{"compound": "rhombohedral B2 O6 Pa1 Rb2", "space_group": "R-3m", "method": "r2SCAN shifted to the HSE06 gap", "ordinary refractive index at 589 nm": 1.74, "index of refraction for c-polarized light (589 nm)": 1.67}
{"compound": "monoclinic N4 Na1 Re1 Sr2", "space_group": "P21/m", "method": "DFT (r2SCAN)", "electron effective mass me* along the b direction [m₀]": 0.76, "electron effective mass along a direction 15° from [10−1] [m₀]": 0.78, "electron mass in a direction 20° away from the perpendicular to the b–c plane [m₀]": 2.3}
{"compound": "tetragonal Fe1 Ga7 Pd2", "space_group": "I4/mmm", "system": "double counting: fixed, bands: pbesol, kelvin: 600", "method": "PBEsol+DMFT at 600 K with a fixed double counting, paramagnetic", "DMFT spectral gap in the paramagnetic state [eV]": 0.0, "DMFT mass enhancement": 1.78, "DMFT-calculated electronic heat capacity coefficient per f.u. [mJ/(mol K²)]": 26.9, "max. long-lived local moment mz (DMFT, PM phase) [Bohr magnetons]": 1.10, "largest equal-time local moment along one axis in DMFT [Bohr magnetons]": 1.98}
{"compound": "tetragonal B1 C1 Cu1 Y1", "space_group": "P4/nmm", "method": "PET-OMat-S (machine-learned potential)", "stiffness matrix element C44 [GPa]": 73.08, "νH": 0.258, "polycrystalline P-wave velocity [km/s]": 6.515, "shear sound speed (polycrystalline) [km/s]": 3.722, "Debye characteristic temperature from elastic data [K]": 529.2}
{"compound": "HgS", "space_group": "Pnma", "method": "mBJ", "mh* (harmonic average over directions) [m₀]": 0.917}
{"compound": "tetragonal In1 Mg1 Sn2", "space_group": "P4/mmm", "method": "DFT (r2SCAN)", "zz component of the Mg electric-field-gradient tensor in its principal axis system [×10²¹ V/m²]": 0.01, "zz component of the In electric-field-gradient tensor in its principal axis system [×10²¹ V/m²]": 0.70, "indium electric field gradient (EFG) asymmetry parameter": 0.00, "absolute value of eQV_zz/h at the indium nucleus [MHz]": 13.1, "highest pure quadrupole resonance frequency of indium [MHz]": 2.19, "zz component of the Sn electric-field-gradient tensor in its principal axis system [×10²¹ V/m²]": -4.90}
{"compound": "hexagonal Fe6 Ge6 Mn1", "space_group": "P6/mmm", "method": "DFT (r2SCAN)", "ΔHf [eV atom⁻¹]": -0.04}
{"compound": "monoclinic B1 Rb1 S3", "space_group": "P21/c", "system": "Br_S, crystallographic site 4e at (0.06, 0.7, 0.87), synthesis conditions most favoring the defect", "method": "r2SCAN with HSE06 band edges", "remark": "further charges may be stable", "formation energy (charge +1, Fermi level at VBM) [eV]": 0.57, "formation energy (charge 0, Fermi level at VBM) [eV]": 2.06, "formation energy (charge -1, Fermi level at VBM) [eV]": 3.46}
{"compound": "orthorhombic Ba3 O8 Pb2 Sr1", "space_group": "Amm2", "method": "DFT (r2SCAN)", "CBM effective mass [m₀]": 0.45}
{"compound": "cubic Al1 Cr2 S4", "space_group": "Fd-3m", "method": "r2SCAN + spin-orbit coupling", "Cr orbital magnetic moment (spin quantization axis along a) [Bohr magnetons]": -0.019}
{"compound": "tetragonal Co1 Fe1 Mn1 Ni1", "space_group": "I-4m2", "method": "PBEsol+DMFT", "largest long-lived d-shell local moment in the paramagnetic state [Bohr magnetons]": 1.918, "largest instantaneous d-shell moment m_inst [Bohr magnetons]": 2.699, "ratio of the quasiparticle effective mass to the band mass": 3.066}
{"compound": "trigonal Ba1 Ga2 Pd2 Sr1", "space_group": "P-3m1", "method": "DFT (r2SCAN)", "unscreened plasma frequency [eV]": 4.44, "vF,rms [×10⁵ m/s]": 5.61, "ρ0 × λ [×10⁻¹⁶ Ω m²]": 15.9, "ωp,min [eV]": 2.78, "maximum plasma energy ħω_p [eV]": 5.07, "resistivity × MFP along the best axis [×10⁻¹⁶ Ω m²]": 12.9}
{"compound": "rutile GeO2", "system": "diffusion of the In_Ge-v_Ge complex, q = -5", "method": "hybrid DFT (HSE06)", "remark": "The guest and the vacancy have formal charges of one sign, so they may repel, and be kept together only by the definition", "migration barrier Em in the [1 -1 0] direction [eV]": 2.77, "highest transition-state energy among solute hops [eV]": 2.07}
{"compound": "a-Hf0.54Si0.36Al0.1Ox", "method": "r2SCAN+rVV10", "remark": "a learned potential made the glass", "ion-clamped dielectric constant": 3.40, "static dielectric constant ε0": 11.2}
{"compound": "orthorhombic Ni1 O6 Pt2 Zn1", "space_group": "Cmmm", "method": "r2SCAN+U", "shear modulus [GPa]": 72.6, "Young's modulus [GPa]": 197, "lateral contraction ratio ν": 0.36, "density [g/cm³]": 9.55, "bulk modulus (K) [GPa]": 226, "Ranganathan–Ostoja-Starzewski anisotropy index": 2.5}
{"compound": "tetragonal Pd1 Pt1 Si2 Y1", "space_group": "P4/nmm", "method": "DFT (r2SCAN)", "N(EF) including spin-orbit coupling [per eV per atom]": 0.42}
{"compound": "tetragonal Cl8 Cr1 Na6", "space_group": "I4/mmm", "method": "r2SCAN+U", "cell volume per atom [Å³/atom]": 23.1}
{"compound": "Fr2RbLuF6", "space_group": "Fm-3m", "system": "(110) surface, 13.6 Å film", "method": "hybrid DFT (HSE06)", "theoretical direct gap Eg,dir [eV]": 6.965}
{"compound": "chalcopyrite ZnSnN2", "space_group": "I-42d", "system": "Li on Zn's site, in equilibrium with the phases into which the crystal would decompose", "method": "r2SCAN with HSE06 band edges", "formation energy (charge 0, Fermi level at VBM) [eV]": 2.52, "formation energy (charge -1, Fermi level at VBM) [eV]": 2.57}
{"compound": "orthorhombic Fe1 O5 V2", "space_group": "Cmcm", "method": "hybrid DFT (HSE06)", "largest unsigned sphere-projected magnetic moment among iron sites [Bohr magnetons]": 3.96, "largest unsigned sphere-projected magnetic moment among vanadium sites [Bohr magnetons]": 1.37, "largest unsigned sphere-projected magnetic moment among oxygen sites [Bohr magnetons]": 0.13}
{"compound": "CsRbAuP", "space_group": "P21/m", "method": "r2SCAN+rVV10", "electron density-of-states effective mass [m₀]": 0.39, "NC (300 K) [cm⁻³]": 6e+18, "energy separation to the next conduction band [eV]": 0.70, "hole mass [m₀]": 1.6, "m*_DOS,h [m₀]": 1.5, "effective density of states in the valence band at 300 K [cm⁻³]": 4.6e+19}
{"compound": "BaPd(PO4)2", "space_group": "C2/m", "system": "F on O's site, site 4i at 0.32 0 0.88, in equilibrium with the phases into which the crystal would decompose", "method": "r2SCAN with HSE06 band edges", "remark": "further charges may be stable", "E_form (EF at midgap) [eV]": 0.41}
{"compound": "Bi6MoO12", "space_group": "R-3", "system": "S substituting for O (next to 2 Bi), 4.17% S", "method": "hybrid DFT (HSE06)", "theoretical largest gap near EF [eV]": 3.018, "theoretical gap between the highest occupied and lowest unoccupied levels [eV]": 3.018}
{"compound": "Na4CuAgP2", "space_group": "C2/m", "method": "r2SCAN shifted to the HSE06 gap", "refractive index n (λ → ∞)": 2.92, "optical dielectric constant": 8.52, "static electronic birefringence": 0.795, "Δn(589 nm)": 0.992, "threshold energy for direct absorption of 1 per micrometer [eV]": 1.68}